Task: estimate the r2SCAN, with independent particles result for Zr3Te (I-4).
Answer: 365 nm k value of the film 2.39 and thin-film refractive index (n) at λ = 365 nm 2.31

Q: What does r2SCAN, with independent particles give for HoB (Cmcm)?
A: The 365 nm k value of the film is 1.57 and the thin-film refractive index (n) at λ = 365 nm is 2.04.